Calculations on half-Heusler RhThSb (temperature: 900, bands: hse06, carriers: holes, doping: 19) with AMSET without the carriers' screening of phonons (r2SCAN's bands fitted to HSE06's, with spin-orbit coupling) yield a μ$_p$ at 900 K from AMSET of 31 cm²/(V s), an AMSET hole mobility along the second-best axis at 900 K of 31 cm²/(V s), a ratio of POP to total scattering rate for holes in the pristine crystal at T = 900 K of 94 %, a polar optical phonon scattering rate of holes in the pure crystal at 900 K of 89.8 per ps, a hole mobility at p = 10¹⁹ cm⁻³ and 900 K (AMSET) of 29 cm²/(V s) and an AMSET-predicted p-type electrical conductivity at a carrier density of 10¹⁹ cm⁻³ and T = 900 K of 46 S/cm.